Simulation summary

Ag2CuPTe4(110) surface in I-4, tetragonal was studied in r2SCAN+rVV10, where its E_surf equals 0.4 J/m².
Within hybrid DFT (HSE06), MgBeSn2P4(110) surface in I-4, tetragonal (top layer P, then MgSn, from the bulk band edges) is found to have a VBM depth below vacuum of 5.4 eV.
Within DFT (r2SCAN), Ca2Pd2Ag3 in C2/m, monoclinic is found to have a magnitude of the Pd quadrupole coupling constant of 160 MHz and a frequency of the uppermost Pd NQR line of 43.8 MHz.
SrMgNiGe2 in I-4m2, tetragonal was studied in DFT (r2SCAN), where its density of states at the Fermi level equals 0.45 per eV per atom.
BiInS2 in P21/m, monoclinic was studied in hybrid DFT (HSE06), where its calculated E_g equals 0.8 eV.
Cu2FeTi3(PO4)6 in P1, triclinic was studied in r2SCAN+U, where its 3p orbital population per P atom (occupied states) equals 1.0, its occupied P 3p band center relative to the Fermi level equals -6.90 eV, its 2p orbital population per O atom (occupied states) equals 5.0 and its occupied O 2p band center relative to the Fermi level equals -4.67 eV.
Mg3MnO4 in Pmmm, orthorhombic (temp. 600 K) was studied in r2SCAN+U, where its third- to second-order force ratio F_3/F_2 in percent at classical thermal displacements equals 19, its % of heat-carrying phonon scattering from 4ph processes equals 14 and its percentage of lattice thermal conductivity from wave-like tunnelling equals 9.
Within hybrid DFT (HSE06), Pb3Hg2S3Te2 in I-4m2, tetragonal (in the unit cell of Cd3Hg2S3Te2) is found to have an average nearest-neighbor distance ⟨d_NN⟩ of 2.605 Å and an average Pb-site bond length (4 nearest neighbors) of 2.751 Å.
MnP-type PdGe was studied in rev-vdW-DF2 (remark: doubtful: it includes the strain energy of another functional's geometry), where its E_form equals -0.4 eV atom⁻¹.
Cs3NaAg2F9 in P-3m1, trigonal was studied in hybrid DFT (HSE06), where its calculated E_g equals 1.0 eV.
Within r2SCAN shifted to the HSE06 gap, CsNaSnF6 in P312 is found to have a n_∞ of 1.37, a high-frequency dielectric constant of 1.88, a 589 nm refractive index of 1.38, a zero-frequency electronic birefringence Δn(0) of 0.002, an optical anisotropy Δn (589 nm) of 0.001 and an Abbe number V_d of 85.
Within HSE06 + spin-orbit coupling, holes in ZnGa2S4 in P-42m, tetragonal is found to have a peak τ-scaled power factor σS²/τ at room temperature under the constraint abs(S) ≥ 100 μV K⁻¹ of 23 ×10¹⁰ W/(m K² s).
Tl2MgSnS4 in I-42m, tetragonal was studied in DFT (r2SCAN), where its E_form equals -0.8 eV atom⁻¹.
Y2Ge3N4 in P21/c was studied in DFT (r2SCAN), where its density ρ equals 5.45 g/cc, its energy relative to the most stable decomposition products equals 92 meV per atom, its cohesive energy E_c equals 5.18 eV atom⁻¹ and its total density of states (TDOS) at E_F equals 0.04 per eV per atom.
Within hybrid DFT (HSE06), HfFeRuSn in F-43m, cubic is found to have a calculated E_g (direct) of 0.54 eV.
VW in Amm2, orthorhombic (in the unit cell of TiW) was studied in LAK (remark: doubtful), where its density of states N(E) averaged over approximately E_F ± 0.2 eV equals 1.108 states/eV per atom.